Calculated properties

| formula | space group | theory | Poisson's ratio from the Hill-averaged bulk and shear moduli | v_L (polycrystal) [km/s] | polycrystalline transverse sound velocity [km/s] | Debye characteristic temperature from elastic data [K] |
|---|---|---|---|---|---|---|
| PtGeSe | #198 | PET-MAD-S 1.6 (machine-learned potential) | 0.271 | 4.622 | 2.592 | 323.9 |